Within r2SCAN+U, neodymium dititanate [P2_1, monoclinic] is found to have a unit cell volume of 546.9 Å³, a number of atoms in the cell of 44 and a volume per atom of 12.43 Å³.
Within r2SCAN+rVV10, Cs3AsSe3 [P213] is found to have a volume of the unit cell of 1149 Å³ and a number of atoms in the cell of 28.
SnAg2Au [P-6m2, hexagonal] was studied in PBEsol, where its volume of the unit cell equals 75.09 Å³ and its number of atoms in the cell equals 4.
Within r2SCAN+rVV10, V2Te3 [R-3c, rhombohedral] is found to have a unit cell volume (hexagonal axes) of 743.1 Å³ and a number of atoms in the cell of 30.
SnGe [P3m1, trigonal] was studied in PBEsol, where its unit cell volume equals 228.6 Å³, its number of atoms in the cell equals 8 and its volume per atom equals 28.57 Å³.
NbV2C [Cmcm] was studied in r2SCAN+D3(BJ)-ATM, where its conventional cell volume equals 188.0 Å³ and its number of formula units Z equals 4.
Within r2SCAN+rVV10, TaAuCs2S4 [C2, monoclinic] is found to have a cell volume of 496.2 Å³ and a number of formula units Z of 2.
Within PBEsol, Ca3SiSe [P3m1, trigonal] is found to have a cell volume V of 139.0 Å³ and a number of atoms in the cell of 5.
Bi3La6TeSe2 [C2/m, monoclinic] was studied in r2SCAN+rVV10, where its unit cell volume equals 794.2 Å³, its number of atoms in the cell equals 24 and its volume per atom equals 33.09 Å³.
Within r2SCAN+rVV10, Na2NbN2 [R-3m] is found to have a unit cell volume (hexagonal axes) of 226.6 Å³ and a number of formula units Z of 3.
Within PBEsol+U, barium zinc oxysulfide [P6_3mc, hexagonal] is found to have a unit-cell volume of 167.3 Å³ and a number of atoms in the cell of 8.
Zn3Hg3Se4Te2 [Cm, monoclinic] was studied in PET-OMat-S (machine-learned potential), where its cell volume V (24 atoms) equals 698.4 Å³.
Ga3AlP2Sb2 [Cmm2] was studied in PET-OMAD-S (machine-learned potential), where its volume of the conventional unit cell equals 385.9 Å³ and its number of formula units Z equals 2.
MoHfCN [P3m1, trigonal] was studied in PBEsol, where its unit cell volume equals 43.90 Å³ and its number of atoms in the cell equals 4.
Within PET-OMat-S (machine-learned potential), TbCoGa5 [P4/mmm] is found to have a unit-cell volume of 122.6 Å³ and a number of atoms in the cell of 7.
Within PET-OMAD-S+D3(BJ) (machine-learned potential), magnesium metasilicate [Pbcn, orthorhombic] is found to have a cell volume of 424.0 Å³ and a number of atoms in the cell of 40.